Calculated properties

Al1 La1 Mg1 Zn2 (space group I-4m2) | r2SCAN | absorption of a small sphere in water (400 to 700 nm): 16 μm²/μm³ | absorption of a small sphere in water (700 to 1350 nm): 5.7 μm²/μm³
Mg2 Pd4 Y1 Zn1 (space group R-3m) | r2SCAN | absorption of a small sphere in water (400 to 700 nm): 28 μm²/μm³ | absorption of a small sphere in water (700 to 1350 nm): 4.8 μm²/μm³
Ga3Al2 (space group Fdd2) | r2SCAN | absorption of a small sphere in water (400 to 700 nm): 2.9 μm²/μm³ | absorption of a small sphere in water (700 to 1350 nm): 0.81 μm²/μm³
Ga6 Ru1 Sr2 (space group P-3m1) | r2SCAN | absorption of a small sphere in water (400 to 700 nm): 17 μm²/μm³ | absorption of a small sphere in water (700 to 1350 nm): 3.5 μm²/μm³
CdZnAsBr (space group R3m) | r²SCAN+rVV10 | absorption of a small sphere in water (400 to 700 nm): 3.9 μm²/μm³ | absorption of a small sphere in water (700 to 1350 nm): 0.42 μm²/μm³
Fe1 Rh1 V6 (space group Cmmm) | r2SCAN | absorption of a small sphere in water (400 to 700 nm): 10 μm²/μm³ | absorption of a small sphere in water (700 to 1350 nm): 2.9 μm²/μm³
Ta4SnGeC2 (space group P-6m2) | r2SCAN | absorption of a small sphere in water (400 to 700 nm): 15 μm²/μm³ | absorption of a small sphere in water (700 to 1350 nm): 4.6 μm²/μm³